Simulation summary

Compound  Symmetry  Functional  Net magnetic moment [μB per atom]
Ga1 Li1 Te2  P4_12_12  r²SCAN  0.00